First-principles data

compound, space group, theory, result
BiThO₃(IO₃), "P2₁/c, monoclinic", r2SCAN+D4, exfoliation energy 42.3 meV Å⁻²; exfoliation energy excluding the vdW contribution 27.6 meV Å⁻²
HfGeTe₄, "Cmc2₁, orthorhombic", r2SCAN+rVV10, exfoliation energy 22.7 meV Å⁻²
TlOCl, Pmmn, vdW-DF3-opt2, exfoliation energy 13.0 meV Å⁻²
TlBiSe2, R-3m, r2SCAN+rVV10, exfoliation energy 21.0 meV Å⁻²
CdCl2-type cobalt(II) chloride, -, r2SCAN+rVV10, exfoliation energy 13.9 meV Å⁻²
zinc phosphorus trisulfide, "C2/m, monoclinic", r2SCAN+rVV10, exfoliation energy 16.6 meV Å⁻²
Bi₂Ge₂PoTe₄, "P3m1, trigonal", vdW-DF-cx, exfoliation energy 25.3 meV Å⁻²
CrVTeBr₃, "Pm, monoclinic", r2SCAN+U+rVV10, exfoliation energy 13.4 meV Å⁻²
indium oxychloride, "Pmmn, orthorhombic", vdW-DF3-opt2, exfoliation energy 12.9 meV Å⁻²
Si(BO₃)Cl, "P3̄, trigonal", r2SCAN+rVV10, exfoliation energy 11.4 meV Å⁻²
GdIBrCl, "P1̄, triclinic", r2SCAN+D4, exfoliation energy 7.5 meV Å⁻²
CrOF, "Pmmn, orthorhombic", r2SCAN+U+rVV10, exfoliation energy 26.6 meV Å⁻²; exfoliation energy excluding the vdW contribution 8.8 meV Å⁻²